Computed values

Crystal  Symmetry  Theory  Maximum spin moment within an atomic sphere [μB]
VWPt2  Cmmm, orthorhombic  r2SCAN  1.26